Computed values

| Formula | Symmetry | System | Functional | Result |
|---|---|---|---|---|
| BaSr2Be4Si4B4O21 | #31 | - | r²SCAN | volume per atom 10.2 Å³ per atom |
| CdHfN2 | #166 | (0001) biaxial strain, ε_∥ = +1.6%, ε_⊥ = 0 | HSE12 | calculated band gap 3.03 eV |
| Tutton salt Rb2Cu(SO4)2·6H2O | - | - | r2SCAN+U+rVV10 | elastic shear modulus 10 GPa; elastic modulus 28 GPa |
| monoclinic ZnWO4 | - | silicon-for-tungsten substitution (SiW), sublattice concentration 1/4 | r²SCAN | total magnetic moment per cell 2 μ_B; highest spin moment of any atom 0.711 μ_B |